cubic Zn₄TeCl₆ (F4̄3m) was studied in r2SCAN+rVV10, where its mean atomic volume equals 31.8 A^3/atom.
orthorhombic BN (Fmm2) ((010) plane strained biaxially by -1.2%) was studied in rev-vdW-DF2, where its lowest zone-center optical phonon frequency (negative if imaginary) equals 737.4 cm^-1.
orthorhombic Sn₂Pb₂AuRb₃ (Pmmn) was studied in r2SCAN+rVV10, where its shear modulus G equals 8 GPa and its Young's modulus equals 20.8 GPa.
When CrGeTe3 (R-3) is measured, the band gap is 0.6 eV (indirect, approximate). Within HSE, rhombohedral CrGeTe₃ (R3̄) is found to have a calculated bandgap of 0.83 eV.
Within r²SCAN, AuCu2In (P3m1) (remark: without LO-TO splitting) is found to have a highest phonon wavenumber at q = 0 (without LO–TO splitting) of 219 cm^-1.
tetragonal PtRhYSi₂ (P4/nmm) was studied in r²SCAN, where its total magnetic moment per atom equals 0.00 μB per atom.
In the lab, RbBH4 (cubic, Fm-3m) shows a density of 1.92 g/cm³. cubic RbBH4 (F-43m) was studied in r2SCAN+rVV10, where its theoretical density equals 2.06 g/cm³, its energy relative to competing phases equals -123 meV atom⁻¹ and its cohesive energy equals 3.20 eV/atom.
Within PBEsol, Reuss's bound at 300 K, cubic Tl₄Hg₃ (I4̄3d) is found to have a BR (300 K, PBEsol) of 27.6 GPa.
As measured, ZrSe2 (P-3m1) has a cohesive energy of 5.09 eV per atom (heats of formation). As measured, ZrSe2 (hexagonal, P-3m1) has a density of 5.48 g/cm³. ZrSe2 (Fd-3m) was studied in r²SCAN, where its theoretical density equals 5.17 g/cm³, its energy relative to competing phases equals 9 meV atom⁻¹ and its cohesive energy equals 5.15 eV/atom.
hexagonal Na₃Bi₂P₃O₁₂ (P6₃/m) was studied in HSEsol, where its total magnetic moment per atom equals 0.00 μB per atom.
In experiments on SrS (NaCl structure, Fm-3m) at ambient pressure, the smallest direct gap is 4.83 eV (2 K, at X). rock-salt SrS (pressure: 2 GPa) was studied in revPBE, where its calculated minimum direct band gap equals 2.913 eV.
Within r²SCAN, tetragonal Tl₄LiF₅ (I4/m) is found to have a static relative permittivity of 22.9.
monoclinic YLuLa₂O₆ (Pm) was studied in MACE-MPA-0 (machine-learned potential), where its mean atomic volume equals 14.9 A^3/atom.
orthorhombic FeTlBr₃ (Imma) was studied in r²SCAN, where its theoretical density equals 5.94 g/cm³, its energy relative to competing phases equals 49 meV atom⁻¹ and its cohesive energy equals 2.94 eV/atom.
In the lab, PbSe (rocksalt, Fm-3m) at ambient pressure shows a smallest direct gap of 0.29 eV (300 K, direct). rock-salt PbSe (Fm-3m) (at 2 GPa) was studied in r2SCAN+rVV10, where its calculated minimum direct band gap equals 0.462 eV.
rhombohedral La₂LiRbS₄ (R3̄m) was studied in r2SCAN+rVV10, where its formation enthalpy equals -2.13 eV/atom.